Calculations on Sn vacancy in Al2Sn(BO3)2F2 (I41/amd) with HSE06 hybrid DFT (remark: further charges may be stable) yield a (-1/-2) charge transition level above the VBM of 1.14 eV and a (-1/-2) charge transition level below the CBM of 4.19 eV. With r2SCAN meta-GGA, we obtain for the titanium/H-terminated diamond(111) interface a specific interfacial energy of 1.18 J/m^2.